* Sn2GeSi in R3m: DFT (r2SCAN) volume of the conventional unit cell (hexagonal axes) 674.5 Å³, number of atoms in the cell 24, volume per atom 28.11 Å³
* HfAuIn in F-43m: DFT (PBEsol) unit cell volume 261.0 Å³, number of atoms in the cell 12, volume per atom 21.75 Å³
* cubic Li2CdPb in Fm-3m: DFT (PBE) volume of the conventional unit cell 332.0 Å³, number of atoms in the cell 16
* monoclinic RbGdW2O8 in C2/c: DFT (r2SCAN) unit cell volume 653.3 Å³, number of atoms in the cell 48
* hexagonal Y3Ir2AuIn3 in P-62m: DFT (r2SCAN) cell volume V 195.2 Å³, number of formula units Z 1, volume per atom 21.69 Å³
* rhombohedral ScCu3S3 in R-3: DFT (PBEsol) conventional cell volume (hexagonal axes) 659.8 Å³, number of formula units Z 6
* rhombohedral LiNbS3 in R3c: DFT (PBE) cell volume (hexagonal axes, Z = 6) 588.5 Å³
* alpha-zinc diphosphide: DFT (r2SCAN) conventional cell volume 471.8 Å³, number of formula units Z 8, volume per atom 19.66 Å³
* orthorhombic CsCu2Br3 in Cmcm: PBE+D3 (remark: doubtful: it relaxed to a cell whose proportions differ from the given one's by over 8%) unit cell volume (24 atoms) 703.6 Å³
* orthorhombic GaAl7Sb7As in Pmm2: hybrid DFT (HSE06) conventional cell volume 456.0 Å³, number of formula units Z 1, volume per atom 28.50 Å³
* rhombohedral CdZn6O7 in R3m: DFT (PBEsol) unit cell volume (hexagonal axes) 516.6 Å³, number of formula units Z 3
* α-zirconium in P6_3/mmc: DFT (PBEsol) conventional cell volume (2 atoms) 44.92 Å³, volume per atom 22.46 Å³
* 2H-copper indium oxide: DFT (PBE) cell volume V (Z = 2) 113.8 Å³
* YNiSb in F-43m: optB86b-vdW cell volume V (Z = 4) 251.5 Å³, volume per atom 20.96 Å³
* monoclinic EuSi2O5 in C2/c: DFT (PBE) unit cell volume (32 atoms) 351.7 Å³
* In2AlGaSe6 in P1: DFT (r2SCAN) cell volume V 277.4 Å³, number of formula units Z 1, volume per atom 27.74 Å³
* SrLa2PtO6 in P21/c: DFT (r2SCAN) unit-cell volume (Z = 2) 292.8 Å³
* tetragonal NaLiSrSiO4 in I-4: HISS cell volume 189.0 Å³, number of atoms in the cell 16, volume per atom 11.81 Å³
* tetragonal Sn5Cd3O8 in P4mm: rVV10 volume of the unit cell 324.3 Å³, number of atoms in the cell 16, volume per atom 20.27 Å³
* tetragonal Mg8Ga in I4/mmm: DFT (PBEsol) volume of the unit cell (18 atoms) 387.0 Å³, volume per atom 21.50 Å³
* orthorhombic In4GaP3As2 in Imm2: DFT (PBEsol) cell volume (20 atoms) 507.0 Å³
* orthorhombic CuMg14AlO16 in Pmmm: DFT (r2SCAN) volume of the unit cell (32 atoms) 297.3 Å³
* orthorhombic ytterbium(II) chloride in Pbca: HSEsol unit-cell volume 595.0 Å³, number of formula units Z 8
* tetragonal ordered Hf0.5Zr0.5C in I4_1/amd: AM05 volume of the conventional unit cell 199.7 Å³, number of atoms in the cell 16
* CsCl-type TmCd: rev-vdW-DF2 conventional cell volume 48.92 Å³, number of formula units Z 1, volume per atom 24.46 Å³
* cubic ordered Ta0.5Nb0.5Al in Fm-3m: DFT (PBEsol) conventional cell volume 261.8 Å³, number of atoms in the cell 16
* CaPd4Zn2In in R-3m: DFT (r2SCAN) unit cell volume (hexagonal axes) 395.5 Å³, number of formula units Z 3
* orthorhombic BiSbS3 in Pnma: r2SCAN+rVV10 volume of the conventional unit cell 496.2 Å³, number of atoms in the cell 20
* tetragonal Co2AuSn in P4/mmm: DFT-LDA cell volume 54.68 Å³, number of formula units Z 1
* orthorhombic cesium peroxide in Immm: PBE+D3(BJ) volume of the conventional unit cell 211.4 Å³, number of atoms in the cell 8, volume per atom 26.42 Å³
* Mg3HgS2Te2 in P3m1: hybrid DFT (HSE06) conventional cell volume 227.0 Å³, number of formula units Z 1, volume per atom 28.37 Å³
* HgAlN3O6 in R3: DFT (r2SCAN) unit-cell volume (hexagonal axes) 639.9 Å³, number of formula units Z 3, volume per atom 19.39 Å³